Simulation summary

Q: What does GGA-PBEsol give for monoclinic InB5N3P3 (Cm)?
A: The cell volume V (24 atoms) is 266.5 Å³.

Q: What does HSE give for monoclinic Na3LiCu4S4 (C2/m)?
A: The volume of the unit cell is 415.2 Å³, the number of formula units Z is 2 and the volume per atom is 17.30 Å³.

Task: estimate the PET-MAD-S 1.6 (machine-learned potential) result for TaVPd2 (P4mm).
Answer: unit-cell volume 61.15 Å³ and number of formula units Z 1

Task: estimate the r²SCAN result for tetragonal Nb5Te4 (I4/m).
Answer: conventional cell volume (18 atoms) 399.4 Å³